Computed values

According to DFT (r2SCAN), Y5GaS5 (space group C2/m, monoclinic) has a formation enthalpy of -2.1 eV/atom.